DFT results

Ca1 La2 S4 (I-42d, #122) / DFT-r2SCAN / energy above hull 14 meV/atom / cohesive energy 5.60 eV/atom / density 4.49 g/cm³; vs experiment: Ca1 La2 S4 (I-43d): density = 4.524 g/cm³